[r²SCAN] monoclinic Mn₂Au₃ in C2/m: minimum Mn–Au interatomic distance = 2.77 Å
[r²SCAN] monoclinic EuMgSi₂O₆ in C2/c: heat of formation = -3.14 eV per atom
[r²SCAN] lacunar spinel GaNb₄S₈, (110) surface, terminated by 2 S, with Nb beneath: surface energy per unit area = 0.69 J m⁻²
[r²SCAN] Au4Ga3Sn3 in P3m1 (remark: metallic, and in good metals electrons carry most of the heat): bulk/shear modulus ratio = 4.04, speed of longitudinal sound waves = 3.22 km s⁻¹, shear wave velocity = 1.39 km s⁻¹, average elastic wave velocity vm = 1.57 km s⁻¹, T_Debye = 168 K, theoretical minimum κL = 0.43 W/(m K)
[GGA-PBEsol] rhombohedral Y₆WO₁₂ in R3̄: lowest optical-branch frequency at the BZ center (negative for an imaginary mode) = 110.3 cm⁻¹
[r²SCAN+rVV10] hexagonal CmHBr₂ in P6₃/mmc: calculated smallest direct gap = 3.26 eV
[r²SCAN] MgIr2Ga in P4/mmm: minimum Ir–Ga interatomic distance = 2.63 Å, minimum Mg–Ir interatomic distance = 2.63 Å
[r²SCAN+rVV10] monoclinic Rb₂Ce₂ScS₆ in C2/m: Ce-5d N(EF) per eV per Ce atom = 0.008, Ce-4f N(EF) per eV per Ce atom = 5.09, Sc-3d N(EF) per eV per Sc atom = 0.009, S-3p N(EF) per eV per S atom = 0.005